{"compound": "Sn2GeC", "space_group": "P3m1", "method": "DFT-PBEsol", "unit cell volume (Z = 2) [Å³]": 173.3}
{"compound": "Bi2PdCs2", "space_group": "Cmcm", "method": "r²SCAN+rVV10", "unit cell volume (Z = 4) [Å³]": 797.2}
{"compound": "GaAlIn2Te4", "space_group": "I-42m", "method": "rVV10", "conventional cell volume [Å³]": 509.2, "number of atoms in the cell": 16}
{"compound": "Ga2Ag2SrBa", "space_group": "P-3m1", "method": "DFT (LDA)", "unit cell volume [Å³]": 151.7, "number of formula units Z": 1}
{"compound": "Ti3MoC4", "space_group": "I4/mmm", "method": "PET-OMat-S (machine-learned potential)", "cell volume [Å³]": 162.8, "number of formula units Z": 2}
{"compound": "CuPt-ordered GaAlAs2", "space_group": "R3m", "method": "PET-OMat-S (machine-learned potential)", "unit cell volume (hexagonal axes) [Å³]": 284.1, "number of formula units Z": 3}
{"compound": "Cu2Ag3Co2", "space_group": "C2/m", "method": "EAM (force field)", "unit-cell volume [Å³]": 199.0, "number of formula units Z": 2}
{"compound": "NaBiS2 (sodium bismuth disulfide)", "space_group": "R-3m", "method": "DFT-r2SCAN", "unit cell volume (hexagonal axes, Z = 3) [Å³]": 286.7, "volume per atom [Å³]": 23.89}